## tetragonal Mg₂IrAu in I4/mmm
DFT-r2SCAN results
energy above hull (E_hull): 36 meV atom⁻¹
atomization energy per atom: 3.96 eV atom⁻¹
N(EF): 0.24 per eV per atom
Sommerfeld parameter γ from the bare DOS at EF: 2.24 mJ/(mol K²)
density: 11.49 g/cm3
energy of formation including the spin-orbit interaction: -0.468 eV atom⁻¹

## monoclinic TaNiB in P2₁/m
DFT-r2SCAN results
energy above hull (E_hull): 20 meV atom⁻¹
atomization energy per atom: 6.92 eV atom⁻¹
N(EF): 0.30 per eV per atom
Sommerfeld parameter γ from the bare DOS at EF: 2.16 mJ/(mol K²)
density: 12.77 g/cm3
energy of formation including the spin-orbit interaction: -0.650 eV atom⁻¹

## rhombohedral Rh₄SiP in R3̄m
DFT-r2SCAN results
energy above hull (E_hull): 0.0 meV atom⁻¹
atomization energy per atom: 5.78 eV atom⁻¹
N(EF): 0.44 per eV per atom
Sommerfeld parameter γ from the bare DOS at EF: 6.18 mJ/(mol K²)
density: 9.20 g/cm3

## orthorhombic RhPd₁₄Cu in Amm2
DFT-r2SCAN results
energy above hull (E_hull): 33 meV atom⁻¹
atomization energy per atom: 4.15 eV atom⁻¹
N(EF): 1.10 per eV per atom
Sommerfeld parameter γ from the bare DOS at EF: 41.3 mJ/(mol K²)
density: 11.65 g/cm3

## orthorhombic La₃LuCo₄Sn₂ in Amm2, at 4.5 GPa
PBEsol+DMFT results
Sommerfeld coefficient: 31.04 mJ/(mol K²)

## WMo in Cmmm
PBEsol+DMFT results
Sommerfeld coefficient: 2.498 mJ/(mol K²)

## Co4Pt in I4/m
PBEsol+DMFT results
Sommerfeld coefficient: 83.25 mJ/(mol K²)

## monoclinic Fe₂Pd₃Pt₂ in C2/m
DFT-r2SCAN results
energy above hull (E_hull): 10 meV atom⁻¹
atomization energy per atom: 4.94 eV atom⁻¹
N(EF): 0.56 per eV per atom
Sommerfeld parameter γ from the bare DOS at EF: 9.24 mJ/(mol K²)
density: 13.44 g/cm3
energy of formation including the spin-orbit interaction: -0.211 eV atom⁻¹